Calculated properties

Q: What does r²SCAN+rVV10 give for I$_{6}$InNa$_{2}$Tl (R3)?
A: The conventional cell volume (hexagonal axes) is 1170 Å³, the number of formula units Z is 3 and the volume per atom is 39.00 Å³.

Q: What does PET-OMAD-S (machine-learned potential) give for BiCdGaTe (R3m)?
A: The conventional cell volume (hexagonal axes, Z = 3) is 394.4 Å³ and the volume per atom is 32.87 Å³.

Q: What does DFT (r2SCAN) give for Fe$_{2}$MgSr (Immm)?
A: The conventional cell volume is 1236 Å³, the number of formula units Z is 12 and the volume per atom is 25.74 Å³.

Q: What does DFT (r2SCAN) give for cubic dititanium carbide?
A: The conventional cell volume is 640.8 Å³ and the number of formula units Z is 16.

Q: What does r²SCAN+rVV10 give for CuF$_{4}$ (Fdd2)?
A: The conventional cell volume (Z = 8) is 433.2 Å³.

Q: What does DFT (PBEsol) give for CaCu$_{2}$GeTe$_{4}$ (I-42m)?
A: The conventional cell volume (16 atoms) is 472.4 Å³.

Q: What does PET-OMat-S (machine-learned potential) give for La$_{2}$NiO$_{2}$ (I4/mmm)?
A: The conventional cell volume (Z = 2) is 207.5 Å³.

Q: What does DFT (r2SCAN) give for Al$_{3}$As$_{3}$InSb (Cm)?
A: The conventional cell volume (16 atoms) is 410.7 Å³ and the volume per atom is 25.67 Å³.

Task: estimate the DFT (LDA) result for AsLa$_{4}$ (Pm-3m).
Answer: conventional cell volume 184.8 Å³ and number of formula units Z 1

Task: estimate the AM05 result for fcc iron (remark: not the ground state; doubtful).
Answer: conventional cell volume 39.20 Å³ and number of atoms in the cell 4

Q: What does r²SCAN+D3 give for KAg2SbS4 (I-42m)?
A: The conventional cell volume (Z = 2) is 393.0 Å³.

Task: estimate the r²SCAN+rVV10 result for Cl$_{2}$Pu$_{2}$Se (R-3m).
Answer: conventional cell volume (hexagonal axes, Z = 3) 394.8 Å³ and volume per atom 26.32 Å³